Calculated properties

At the LDA level, Hf2PdN (R-3m) shows a volume of the conventional unit cell (hexagonal axes) of 173.9 Å³ and a number of formula units Z of 3.

At the PET-OMat-S (machine-learned potential) level, rhombohedral CuCrTe2 (R-3m) shows a volume of the conventional unit cell (hexagonal axes, Z = 3) of 329.4 Å³ and a volume per atom of 27.45 Å³.

According to PET-OMATPES (a learned potential that was trained on r2SCAN), at its own relaxed structure and not DFT's, hexagonal NbCo3 (P6_3mc) has a volume of the conventional unit cell of 304.3 Å³ and a number of atoms in the cell of 24.

According to HSE06, orthorhombic Mg3Y6Cu2Ni (Cmmm) has a volume of the conventional unit cell of 585.4 Å³ and a number of formula units Z of 2.